DFT results

With r²SCAN+SOC, we obtain for a neutral vacant Ti site (Va(Ti)) (site 1 of 2) in monoclinic Ti3Ta3Ge4 in C2 (relative to the pure elements, supercell of 30 atoms) (remark: doubtful: it includes the strain energy of another functional's geometry) a formation energy of 3.2 eV.

With r2SCAN, we obtain for a neutral vacant Co site (Va(Co)) (site 2 of 2) in orthorhombic Co2Pt in Pnma (cobalt-rich, 24 atoms/cell) a formation energy of 1.3 eV.

With rVV10, we obtain for a neutral vacant Cu site (Va(Cu)) (4-fold site) in cubic Cu7BiO12 in Im-3 (relative to the pure elements, supercell of 40 atoms) (remark: doubtful: it includes the strain energy of another functional's geometry) a formation energy of 4.4 eV.

Calculations on a neutral vacant Pd site (Va(Pd)) (4-fold site) in orthorhombic Ba2Pd3AgIn4 in C222 (relative to the pure elements, supercell of 30 atoms) with LDA (remark: doubtful: it includes the strain energy of another functional's geometry) yield a formation energy of 1.2 eV.

Calculations on a neutral S vacancy in PtS in P42/m (S-rich) with HSE06 yield a formation energy of 4.2 eV.

With r2SCAN, we obtain for a neutral Ti vacancy in TiRhCu2 in I4/mmm (Ti-rich) a formation energy of 2.5 eV.

Calculations on neutral Cu in an interstitial position (Cu(i)) in orthorhombic BeZnS2 in Pna2_1 (relative to the pure elements, supercell of 32 atoms) with WC (remark: doubtful: it includes the strain energy of another functional's geometry) yield a formation energy of 3.3 eV.

Calculations on a neutral vacant O site (Va(O)) in hexagonal LaScO3 (lanthanum scandium oxide) in P-6m2 (relative to the pure elements, supercell of 45 atoms) with SevenNet-l3i5 (machine-learned potential) yield a formation energy of 4.2 eV.

With r2SCAN, we obtain for a neutral vacant Sc site (Va(Sc)) in triclinic La8LuSc7SbAsSe12S8Br2 in P1 (Sc-rich growth conditions) a formation energy of 4.9 eV.

With PBEsol, we obtain for a neutral vacant Zn site (Va(Zn)) (next to 3 S and 1 Te) in trigonal CdZn2S2Te in P3m1 (relative to the pure elements, supercell of 24 atoms) (remark: doubtful) a formation energy of 2.5 eV.

With r²SCAN+D3(BJ), we obtain for a neutral Al vacancy (4-fold site) in RhZn2Al6 in P31m (27-atom cell, from the pure elements) a formation energy of 1.3 eV.

Calculations on a neutral vacant Nb site (Va(Nb)) in tetragonal ZrTiNbN3 in I4mm (relative to the pure elements, supercell of 30 atoms) with PBEsol (remark: doubtful) yield a formation energy of 1.3 eV.

Calculations on neutral Pd on the Zr site (Pd(Zr)) (13-fold site) in tetragonal Zr4PdAg in P4/mmm (relative to the pure elements, supercell of 24 atoms) with SCAN+rVV10 (remark: doubtful: it includes the strain energy of another functional's geometry) yield a formation energy of 0.6 eV.

Calculations on a neutral vacant S site (Va(S)) in trigonal La6MnGe2S14 in P3 (1b site (1/3, 2/3, 0.21), S-rich conditions) with r2SCAN yield a formation energy of 1.9 eV.

Calculations on neutral Ti on the Zn site (Ti(Zn)) in tetragonal Ti2Ni9Zn in P4/mmm (relative to the pure elements, supercell of 48 atoms) with r2SCAN (remark: doubtful) yield a formation energy of -1.3 eV.

With optB88-vdW, we obtain for neutral Mg on the La site (Mg(La)) in rhombohedral Ca3Mg8La in R3m (relative to the pure elements, supercell of 48 atoms) (remark: doubtful: it includes the strain energy of another functional's geometry) a formation energy of 0.5 eV.